Calculated properties

| crystal | symmetry | method | result |
|---|---|---|---|
| face-centered cubic Pd | - | PBE | unit cell volume (4 atoms) 61.26 Å³ |
| tetragonal Mn2 Mo2 Ru4 Sb1 Ti1 Zn2 | I4/mmm | r2SCAN | unit cell volume (Z = 2) 344.9 Å³ |
| tetragonal Mg1 Ni2 Sc3 | P4/mmm | r2SCAN | unit cell volume (6 atoms) 109.6 Å³ |
| rock-salt NaBr | Fm-3m | LAK | unit cell volume (8 atoms) 202.5 Å³; volume per atom 25.31 Å³ |
| BiTaO2Se2 | Pm | PBEsol | unit cell volume (Z = 1) 123.3 Å³ |
| hexagonal Ge1 Hf9 Mo4 | P6$_{3}$/mmc | r2SCAN | unit cell volume 562.5 Å³; number of formula units Z 2 |
| 2H-CuAlO$_{2}$ | P6$_{3}$/mmc | HSE06 | unit cell volume 79.67 Å³; number of formula units Z 2; volume per atom 9.958 Å³ |
| tetragonal Al1 C1 W4 | I422 | MACE-MPA-0 (machine-learned potential) | unit cell volume (Z = 2) 163.3 Å³ |